* rock-salt vanadium monoxide, cell and ions relaxed in r2SCAN+U: RPA (remark: from bcc V and O₂ molecules) enthalpy of formation -1.99 eV/atom [experiment: formation enthalpy -431 kJ/mol (298 K)]
* Sc$_{6}$GeAs$_{2}$S$_{3}$ (C2/m): DFT (r2SCAN) ⟨q$_{Bader}$⟩(Sc) 1.66 e, ⟨q$_{Bader}$⟩(Ge) -1.85 e, ⟨q$_{Bader}$⟩(As) -1.75 e, ⟨q$_{Bader}$⟩(S) -1.52 e
* C$_{14}$H$_{10}$CdN$_{6}$S$_{2}$ (P-1), mobile electrons: r2SCAN+SOC S at carrier concentration 1e+18 cm⁻³ and T = 900 K -721 μV/K, S at carrier concentration 1e+19 cm⁻³ and T = 900 K -523 μV/K, S at carrier concentration 1e+20 cm⁻³ and T = 900 K -323 μV/K, S at carrier concentration 1e+21 cm⁻³ and T = 900 K -112 μV/K
* FeLuRbS$_{3}$ (P2$_{1}$/m): hybrid DFT (HSE06) theoretical smallest direct gap 1.91 eV